Calculated properties

* Zr2Bi (C2/m): r2SCAN formation energy -0.37 eV/atom
* HfNb3Sn2C2 (No. 156): r2SCAN plasma frequency 4.83 eV, rms Fermi velocity 5.23 ×10⁵ m/s, resistivity times mean free path 13.2 ×10⁻¹⁶ Ω m², lowest plasma frequency 2.80 eV, highest plasma frequency 5.57 eV, resistivity times mean free path along best axis 10.3 ×10⁻¹⁶ Ω m²
* In(101) on MgTiO3(0001) (ilmenite structure): r²SCAN+rVV10 (remark: this method failed a lab check: a work of adhesion's change between two substrates) work of separation 0.65 J/m², work of adhesion (at most twice the metal's surface energy) 0.65 J/m², contact angle 75 degrees
* hexagonal tungsten silicide (No. 180), C atom occupying a Si lattice site (C(Si)): r²SCAN with HSE06 band edges transition level above valence band (-2/-4) 0.23 eV, transition level below conduction band (-2/-4) 0.20 eV
* YCoGa5 (No. 123): PBEsol volume 16.6 Å³/atom
* La4NiSn (P21/m): r2SCAN electrons per atom (filled shells, Sn 5s) 1.4, band centre from the Fermi level (filled shells, Sn 5s) -7.06 eV, electrons per atom (filled shells, Sn 5p) 3.0, band centre from the Fermi level (filled shells, Sn 5p) -1.73 eV
* C6H6Br2 (P3221): r²SCAN with spin–orbit coupling valence spin splitting 7 meV, valence spin splitting coefficient α 0.12 eV Å, conduction spin splitting 2 meV
* Cd5MnBr12 (No. 12): r²SCAN+U+rVV10 electron mass (along a) 0.30 m_e, electron mass (along b) 0.30 m_e, electron mass (normal to the ab plane) 0.35 m_e
* hexagonal Co(0001)/β-BiF3(100) interface: r²SCAN+rVV10 (remark: this method failed a lab check: work of separation) work of separation 0.828 J/m²
* scheelite-type SrMoO4 (I41/a), N on O's site: r²SCAN with HSE06 band edges (remark: further charges may be stable) transition level above valence band (+3/+2) 1.38 eV, transition level below conduction band (+3/+2) 3.87 eV, transition level above valence band (+2/+1) 1.71 eV, transition level below conduction band (+2/+1) 3.53 eV, transition level above valence band (+1/0) 1.71 eV, transition level below conduction band (+1/0) 3.53 eV
* La3Ni4Ga2 (No. 12): r2SCAN percent change of axes for 1 percent of volume (a) 0.48, percent change of axes for 1 percent of volume (b) 0.25, percent change of axes for 1 percent of volume (c) 0.26
* SrAuIn3 (I4mm): LDA (remark: doubtful: it includes the strain energy of another functional's geometry) formation energy -0.52 eV/atom
* Zr7O11N2 (P1): r2SCAN electron effective mass 7.90 m_e
* Ca3BiP (C2/m): r²SCAN+rVV10 energy above hull 58 meV/atom, cohesive energy 3.71 eV/atom, density 4.17 g/cm³, formation energy with spin-orbit coupling -1.151 eV/atom
* cubic VN(100)/tetragonal InGaP2(001) [zincblende (100)] interface: r²SCAN+rVV10 shortest distance across 2.01 Å, interface dipole -0.670 eV
* Ca6As2PI3 (C2/m): r²SCAN+rVV10 energy above hull 0.0 meV/atom, cohesive energy 3.93 eV/atom, density 3.70 g/cm³, formation energy with spin-orbit coupling -1.643 eV/atom
* Fr2AgAuS2 (No. 12): HSE06 (remark: doubtful: it includes the strain energy of another functional's geometry) energy of mixing from FrAgS and FrAuS in the Cmcm structure -1.096 meV/atom
* Ba2MgV2Si4O14 (P1): r²SCAN+U elastic constant (C44) 37.1 GPa, elastic constant (C55) 23.7 GPa, elastic constant (C66) 49.0 GPa, elastic constant (C14) 1.0 GPa, elastic constant (C15) -1.0 GPa, elastic constant (C16) -1.8 GPa
* K3Li2HgF9 (No. 164): r2SCAN energy above hull 23 meV/atom, cohesive energy 3.35 eV/atom, density 3.99 g/cm³, formation energy with spin-orbit coupling -2.420 eV/atom
* YAl3N4 (Cm): r2SCAN shear modulus 64 GPa, Young's modulus 171 GPa
* MgNb4Ru5 (No. 123): r2SCAN absorption of a small sphere in water (400 to 700 nm) 7.3 μm²/μm³, absorption of a small sphere in water (700 to 1350 nm) 4.3 μm²/μm³
* Ta3B3N (No. 63): r2SCAN magnetic moment 0.00 μB/atom
* La2Au2Sn (P4/mbm): r2SCAN reflectance (450 nm) 49 %, reflectance (550 nm) 55 %, reflectance (633 nm) 60 %, reflectance (650 nm) 61 %
* ScNiAs (No. 216): HSE06 calculated band gap 0.71 eV
* BaAgAu2Ga (I-4m2): r2SCAN electrons per atom (filled shells, Ba 5p) 6.0, band centre from the Fermi level (filled shells, Ba 5p) -13.66 eV, electrons per atom (filled shells, Ag 4d) 9.9, band centre from the Fermi level (filled shells, Ag 4d) -4.67 eV, electrons per atom (filled shells, Au 5d) 9.7, band centre from the Fermi level (filled shells, Au 5d) -4.58 eV
* Y3NiAlS7 (No. 173): r2SCAN elastic constant (C11) 116 GPa, elastic constant (C12) 35.9 GPa, elastic constant (C13) 47.6 GPa, elastic constant (C33) 115 GPa, elastic constant (C44) 40.5 GPa
* hexagonal Gd2O2S (P-3m1): PBEsol+SOC magnetic moment 2.78 μB/atom
* Pd(AsF6)2 (No. 2), hole carriers: r²SCAN with spin–orbit coupling (remark: The undoped crystal's own electrons and holes change the coefficient by 10 μV/K or more up to 10¹⁹ per cm³ at 600 K and up to 10²⁰ at 900 K, and the second set's often at heavier doping and lower temperature too. Those values, of which some even have their sign reversed, hang on the gap, and on giving electrons and holes the same relaxation time. r2SCAN usually makes a gap too narrow. HSE06 gives these bands a gap of 2.97 eV; The holes are so heavy that they may hop rather than move in bands, which the calculation assumes) Seebeck coefficient at 900 K (doping 1e+18 per cm³) -496 μV/K, Seebeck coefficient at 900 K (doping 1e+19 per cm³) -375 μV/K, Seebeck coefficient at 900 K (doping 1e+20 per cm³) 320 μV/K, Seebeck coefficient at 900 K (doping 1e+21 per cm³) 196 μV/K
* YSc3Cu4Si4 (No. 12): PET-OMat-S (machine-learned potential) bulk modulus 100 GPa
* K3Ca2PuO6 (No. 12): r²SCAN+U energy above hull 0.0 meV/atom, density 4.65 g/cm³
* Bi4O3(BO3)2 (P21/c): r2SCAN vibrational free energy (50 K) 73 meV/atom, vibrational free energy (100 K) 70 meV/atom, vibrational free energy (200 K) 56 meV/atom, vibrational free energy (298 K) 36 meV/atom, vibrational free energy (600 K) -63 meV/atom, vibrational free energy (1000 K) -248 meV/atom
* MnGa2TeSe3 (No. 1): r²SCAN+rVV10 electron mass (at 20° from b) 0.97 m_e, electron mass (at 13° from [10−1]) 1.1 m_e, electron mass (at 19° from [101]) 1.4 m_e